Calculated properties

| Compound | Space group | System | Functional | Fundamental gap from one-shot GW on top of HSE06 including spin–orbit effects [eV] | Conduction band edge spin splitting (HSE06+G0W0 with SOC) [eV] | Onset of unoccupied d states measured from EC (G0W0+SOC, HSE06 starting point) [eV] |
|---|---|---|---|---|---|---|
| nickel stannate | R-3, #148 | start: HSE06 | spin-polarised G0W0 from HSE06 (with r²SCAN+U's spin-orbit coupling added) | 4.08 | 0.00 | 2.29 |
| Co5O8As | F-43m, #216 | start: HSE06 | spin-polarised G0W0 from HSE06 (with PBEsol+U's spin-orbit coupling added) | 2.31 | 0.39 | 0.16 |